Simulation summary

CsK3Zn2Se4 (Cm) | GGA-PBEsol | unit cell volume: 608.2 Å³ | number of formula units Z: 2 | volume per atom: 30.41 Å³
Zn3HgSeTe3 (P3m1, no. 156) | r²SCAN | unit cell volume: 229.7 Å³ | number of atoms in the cell: 8
V4MnO5 (Immm, no. 71) | r2SCAN+U | unit cell volume (20 atoms): 205.6 Å³
CsHgCl3 (P4/mmm) | HSE | unit cell volume: 158.1 Å³ | number of atoms in the cell: 5
AgI8Br (P1) | r2SCAN+rVV10 | unit cell volume: 379.1 Å³ | number of formula units Z: 1
TaPtGa (F-43m) | MS2 | unit cell volume: 214.9 Å³ | number of atoms in the cell: 12 | volume per atom: 17.91 Å³
NpLi5O6 (C2/m, no. 12) | r²SCAN | unit cell volume: 227.0 Å³ | number of atoms in the cell: 24 | volume per atom: 9.460 Å³
Tl2Te5 (I4/m, no. 87) | GGA-PBE | unit cell volume: 524.1 Å³ | number of formula units Z: 2
pyrite-type cobalt phosphosulfide | WC | unit cell volume (12 atoms): 154.3 Å³
ordered Hf0.5Zr2.5N2 (Pm, no. 6) | GGA-PBE | unit cell volume (10 atoms): 145.2 Å³
Bi2Sb2SeSTe4 (Cm, no. 8) | GGA-PBEsol | unit cell volume (20 atoms): 603.1 Å³
Al2Mn (I4/mmm, no. 139) | r²SCAN | unit cell volume (Z = 2): 84.78 Å³
BiYNa2Te4 (P2/m, no. 10) | GGA-PBEsol | unit cell volume (8 atoms): 251.5 Å³
24R-silicon carbide (R3m, no. 160) | r²SCAN | unit cell volume (hexagonal axes): 495.8 Å³ | number of formula units Z: 24 | volume per atom: 10.33 Å³
Ba2(SeO3)(SeO4) (P21/m) | r2SCANh | unit cell volume (22 atoms): 361.9 Å³
Mg4PtAg2 (R-3m) | r²SCAN | unit cell volume (hexagonal axes, 21 atoms): 398.4 Å³